First-principles data

Nd3Te4 in I-43d / BLYP / unit cell volume (28 atoms): 937.7 Å³ / volume per atom: 33.49 Å³
SnPbSSe in P2/m / MACE-MPA-0 (machine-learned potential) / unit cell volume (Z = 2): 221.6 Å³
HfN in P6$_3$/mmc, no. 194 / SevenNet-l3i5 (machine-learned potential) / unit cell volume (Z = 2): 46.77 Å³ / volume per atom: 11.69 Å³
BaMn(AsO$_4$)$_2$ in C2/m, no. 12 / r2SCAN+U / cell volume V (Z = 2): 335.5 Å³
Sr$_2$Bi$_2$S$_5$ in P$\bar{3}$m1, no. 164 / r2SCAN+rVV10 / cell volume V: 239.7 Å³ / number of formula units Z: 1
double perovskite Ca$_2$AlNbO$_6$ / B3LYP / unit cell volume (Z = 2): 225.2 Å³
Cu$_4$TiS$_4$ in I$\bar{4}$2m, no. 121 / PBEsol / unit cell volume (Z = 2): 300.4 Å³
KNaMg$_2$Bi$_2$ in P4mm, no. 99 / PBEsol / conventional cell volume (6 atoms): 186.0 Å³